First-principles data

Calculations on CoFCl (space group P21/m) with rVV10 yield a unit cell volume of 103.0 Å³ and a number of atoms in the cell of 6.
Calculations on Hf3SnZr4S16 (space group C2/m) with PBE+D3(BJ) yield a unit cell volume of 1049 Å³, a number of atoms in the cell of 48 and a volume per atom of 21.86 Å³.
Calculations on Ti3Al (space group Pm-3n) with r2SCAN+D3(BJ)-ATM yield a unit cell volume of 131.4 Å³, a number of formula units Z of 2 and a volume per atom of 16.43 Å³.
With DFT-HSE06, we obtain for BaAlSiH (space group P3m1) a unit cell volume of 83.75 Å³ and a number of formula units Z of 1.
With r2SCAN+rVV10, we obtain for TlLuW2O8 (space group P-3m1) a unit cell volume of 223.6 Å³ and a number of atoms in the cell of 12.
With DFT-r2SCAN, we obtain for Ca3AuSn2 (space group P4/mmm) a unit cell volume (Z = 1) of 159.0 Å³ and a volume per atom of 26.49 Å³.
Calculations on Gd2O2Se3 (space group Fmm2) with DFT-r2SCAN yield a unit cell volume of 590.5 Å³, a number of atoms in the cell of 28 and a volume per atom of 21.09 Å³.
Calculations on TiPdSi2 (space group Pmn21) with DFT-PBEsol yield a unit cell volume (8 atoms) of 112.8 Å³.
With MACE-MPA-0 (machine-learned potential), we obtain for InGaAsSb (space group R3m) a unit cell volume (hexagonal axes, 12 atoms) of 362.2 Å³.
With GFN1-xTB (tight binding), we obtain for WMo3S2Se6 (space group P3m1) (remark: doubtful: it relaxed to a cell whose proportions differ from the given one's by over 8%) a unit cell volume (12 atoms) of 229.2 Å³.
Calculations on Ta2CCl2 (space group P-3m1) with DFT-r2SCAN yield a unit cell volume of 88.00 Å³ and a number of atoms in the cell of 5.
With PBE+U, we obtain for BiMnCo2O6 (space group Cmcm) a unit cell volume (Z = 4) of 535.6 Å³.
Calculations on CoAu4 (space group P-1) with EAM (force field) yield a unit cell volume (Z = 1) of 78.95 Å³.
With PBE+D3, we obtain for fluorite-type AuGa2 a unit cell volume (Z = 4) of 228.8 Å³.
Calculations on GeAsS3Cl (space group P-3) with HSE06+D3 yield a unit cell volume (Z = 2) of 294.5 Å³.
Calculations on MnP-type NiSi (space group Pnma) with GFN1-xTB (tight binding) (remark: doubtful: it relaxed to a cell whose proportions differ from the given one's by over 8%) yield a unit cell volume of 111.2 Å³, a number of atoms in the cell of 8 and a volume per atom of 13.90 Å³.
Calculations on BaCa5O6 (space group C2/m) with rigid-ion Morse (force field) yield a unit cell volume (24 atoms) of 352.7 Å³ and a volume per atom of 14.69 Å³.
With DFT-r2SCAN, we obtain for VMn2As (space group Fm-3m) a unit cell volume of 228.3 Å³, a number of atoms in the cell of 16 and a volume per atom of 14.27 Å³.
With DFT-PBEsol, we obtain for In2PSb (space group R3m) a unit cell volume (hexagonal axes, 12 atoms) of 358.3 Å³.
Calculations on MgZrNi2 (space group Amm2) with DFT-PBEsol yield a unit cell volume (Z = 2) of 124.5 Å³ and a volume per atom of 15.56 Å³.
With DFT-PBE, we obtain for MgGeN2 (space group R3m) a unit cell volume (hexagonal axes) of 148.2 Å³ and a number of formula units Z of 3.
With DFT-PBEsol, we obtain for TiCu3 (space group Fm-3m) a unit cell volume of 198.8 Å³, a number of atoms in the cell of 16 and a volume per atom of 12.43 Å³.
With DFT-r2SCAN, we obtain for Mn2N3 (space group Pbca) a unit cell volume (Z = 4) of 263.0 Å³ and a volume per atom of 13.15 Å³.
With r2SCAN+rVV10, we obtain for ScTiAu2 (space group P4/mmm) a unit cell volume (Z = 1) of 72.32 Å³.
Calculations on CsSnCl3 (space group R-3c) with DFT-PBE yield a unit cell volume (hexagonal axes, Z = 12) of 2609 Å³ and a volume per atom of 43.48 Å³.
Calculations on SiAsPS6 (space group Cc) with r2SCAN+rVV10 yield a unit cell volume of 861.5 Å³ and a number of atoms in the cell of 36.
With DFT-r2SCAN, we obtain for SnAs2Te4 (space group R-3m) a unit cell volume (hexagonal axes) of 633.1 Å³ and a number of atoms in the cell of 21.
With SevenNet-l3i5 (machine-learned potential), we obtain for V3W (space group P4/mmm) a unit cell volume of 56.24 Å³ and a number of formula units Z of 1.
Calculations on Fr2KYBr6 (space group Fm-3m) with DFT-HSE06 yield a unit cell volume (Z = 4) of 1679 Å³.
Calculations on scheelite-type LuVO4 (space group I41/a) with PET-MAD-S 1.6 (machine-learned potential) yield a unit cell volume of 271.4 Å³ and a number of formula units Z of 4.
With MACE-MPA-0 (machine-learned potential), we obtain for Ti4IrAg3 (space group P4/mmm) a unit cell volume (Z = 1) of 135.3 Å³.
With r2SCAN+SOC, we obtain for B32 NaTl a unit cell volume of 414.2 Å³ and a number of atoms in the cell of 16.